Calculated properties

compound & symmetry & case & method & remark & orbital moment of the most magnetic element [μB] & energy relative to the unstrained cell [meV/atom] & mean in-plane stress, positive in tension [GPa] \\
\hline
tetragonal cobalt boride Co2B & #140 & +2.4% biaxial strain in the (001) plane & r2SCAN & doubtful & 0.039 & 14.03 & 9.707 \\